Computed values

Ag₃F₁₀Fr₄ [I4/mmm]
functional: r2SCAN
4d orbital population per Ag atom (occupied states): 9.4
silver 4d band centre (filled states only, Fermi level at zero): -2.76 eV
2p orbital population per F atom (occupied states): 5.7
fluorine 2p band centre (filled states only, Fermi level at zero): -3.16 eV

barium fluorosilicate (BaSiF₆) [R3̄m], chromium atom occupying a silicon lattice site
functional: r2SCAN with HSE06 band edges
(-1/-2) thermodynamic transition level above the valence band edge: 8.87 eV
(-1/-2) thermodynamic transition level below the conduction band edge: 1.29 eV

NaAlSiO4 [I-4]
functional: SevenNet-l3i5 (machine-learned potential)
Voigt–Reuss–Hill shear modulus: 34.84 GPa
E_Hill: 86.68 GPa
elastic modulus C11: 106.3 GPa
elastic modulus C12: 19.29 GPa
elastic modulus C13: 42.02 GPa
elastic modulus C33: 88.87 GPa
measured: NaAlSiO4 (nepheline, P63): shear modulus 28.2 GPa (natural mineral, Southeast Tuva), Young's modulus 70.1 GPa (natural mineral, Southeast Tuva)

amorphous Ge₀.₃₃₃₃O₀.₆₆₆₇, sulfur atom occupying an oxygen site
functional: HSE06
remark: this method failed its lab check; a learned potential made the glass; often metastable
standard deviation of the thermodynamic transition level ε(0/-1) with respect to the VBM, over sites: 0.30 eV

RhSnV [F4̄3m]
functional: r2SCAN
electron Fröhlich coupling constant: 0.152
e⁻ polaron binding energy: 5.0 meV
polaron-renormalized electron effective mass: 0.42 mₑ
mean LO phonon frequency ω_LO: 33 meV

stibnite Sb2S3 [Pnma], N on S's site, site 4c at 0.38 0.25 0.56
functional: r2SCAN+rVV10 with HSE06 band edges
(+3/+2) thermodynamic transition level above the valence band edge: 0.38 eV

Cl₃HMn [P1̄]
functional: HSE06
largest magnitude of the magnetisation integrated over one Mn-centred atomic sphere: 4.46 Bohr magnetons

copper zinc silicon selenide (Cu₂ZnSiSe₄) [Pmn2₁]
functional: r2SCAN
remark: signs depend on the cell's orientation
ionic Pockels coefficient r33: -0.41 pm/V
ionic Pockels coefficient r23: 0.64 pm/V
ionic Pockels coefficient r42: 0.28 pm/V
ionic Pockels coefficient r51: 0.34 pm/V
ionic Pockels coefficient r13: 0.24 pm/V

trigonal SnS₂(0001)/tetragonal GeO₂(110) interface
functional: r2SCAN+rVV10
work of separation: 0.286 J/m²
shortest interatomic distance across the interface: 3.00 angstrom
interface dipole potential step ΔV: -0.0637 eV

Au₈Ge₂In [C2/m]
functional: r2SCAN
interband imaginary permittivity ε″ at 3 eV: 9.6
interband imaginary permittivity ε″ at 5 eV: 5.4

Cu₄Sr₃Zn₂ [C2/m]
functional: r2SCAN
orbital-resolved DOS at E_F for Sr 4d (eV⁻¹ per Sr atom): 0.76
orbital-resolved DOS at E_F for Cu 3d (eV⁻¹ per Cu atom): 0.082
orbital-resolved DOS at E_F for Zn 3d (eV⁻¹ per Zn atom): 0.008

NbAg4 [I4/m], on the lattice of NbPd4
functional: r2SCAN
DOS within ~0.2 eV of E_F: 0.926 states/eV per atom

Fe₃Sc₂Si [P6₃/mmc]
functional: r2SCAN
mean vibrational wavenumber of the Sc sublattice: 210 cm⁻¹
mean vibrational wavenumber of the Fe sublattice: 214 cm⁻¹
mean vibrational wavenumber of the Si sublattice: 283 cm⁻¹

B₁₁Li₆O₂₂Rb₅ [C2]
functional: r2SCAN
remark: signs depend on the cell's orientation
ionic Pockels coefficient r41: 0.68 pm/V
ionic Pockels coefficient r12: 0.64 pm/V
ionic Pockels coefficient r52: -0.60 pm/V
ionic Pockels coefficient r61: 0.18 pm/V
ionic Pockels coefficient r22: 0.06 pm/V
ionic Pockels coefficient r43: -0.14 pm/V

HfRb₂S₆Sc₂ [C2/m]
functional: r2SCAN+rVV10
4p orbital population per Rb atom (occupied states): 6.0
barycentre of the filled part of the Rb 4p band referenced to the valence band edge E_v: -10.52 eV
3d orbital population per Sc atom (occupied states): 1.6
5d orbital population per Hf atom (occupied states): 2.6
3p orbital population per S atom (occupied states): 4.9
barycentre of the filled part of the S 3p band referenced to the valence band edge E_v: -2.03 eV

AsP₂RbZn₄ [P4/mmm]
functional: PBEsol+SOC
min. optical phonon freq. at Γ (imag. as negative): -64.42 cm⁻¹